First-principles data

hexagonal BaRh6SiSb3 (P-6m2) / r2SCAN / N_5d(EF) of Ba in states/(eV·Ba atom): 0.18 / N_4d(EF) of Rh in states/(eV·Rh atom): 0.45 / N_3p(EF) of Si in states/(eV·Si atom): 0.14 / N_5s(EF) of Sb in states/(eV·Sb atom): 0.028 / N_5p(EF) of Sb in states/(eV·Sb atom): 0.23